Calculated properties

Task: estimate the PBEsol+DMFT result for Sc3CoAg2 (P4/mmm) (+2.25% (001) biaxial strain).
Answer: electronic specific-heat coefficient γ 14.028 mJ/(mol K²)